Calculated properties

According to r2SCAN meta-GGA, Sr2Au3Ga4Sn in P-4m2 has an energy above hull (E_hull) of 9 meV atom⁻¹, a cohesive energy of 3.44 eV per atom, a density of states at the Fermi level of 0.37 per eV per atom, a bare linear specific-heat coefficient γb of 8.6 mJ/(mol K²), a ρ_calc of 8.77 g/cc and a formation energy per atom including spin-orbit coupling of -0.609 eV per atom.
At the r2SCAN+U level, BiMnO4 in Cmmm shows an energy above hull (E_hull) of 139 meV atom⁻¹, a density of states at the Fermi level of 0.10 per eV per atom, a bare linear specific-heat coefficient γb of 1.38 mJ/(mol K²), a ρ_calc of 7.57 g/cc and a formation energy per atom including spin-orbit coupling of -1.327 eV per atom.